Calculated properties

PET-MAD-S 1.6 (machine-learned potential) predicts that Ga2AuLa in R-3m has a conventional cell volume (hexagonal axes, 12 atoms) of 264.6 Å³.
SCAN+rVV10 gives TaSnHfSe6 in R3 a unit cell volume (hexagonal axes, Z = 3) of 686.2 Å³.
DFT-PBE predicts that MnNb2P in I-4 has a volume of the conventional unit cell of 475.2 Å³ and a number of atoms in the cell of 32.
r²SCAN+D4 gives Cu3SbS4 in P-43m a volume of the unit cell of 153.0 Å³ and a number of formula units Z of 1.
r²SCAN+U predicts that PuBaKO4 in I4mm has a cell volume (Z = 2) of 251.6 Å³.
DFT (r2SCAN) gives AlB2-type YB2 a unit cell volume (Z = 1) of 36.44 Å³ and a volume per atom of 12.15 Å³.
PET-MAD-S 1.6 (machine-learned potential) gives RbSbTe2 in R3m a cell volume (hexagonal axes) of 455.7 Å³, a number of atoms in the cell of 12 and a volume per atom of 37.98 Å³.
optB88-vdW predicts that claudetite (As2O3) in P21/c has a cell volume of 318.0 Å³, a number of formula units Z of 4 and a volume per atom of 15.90 Å³.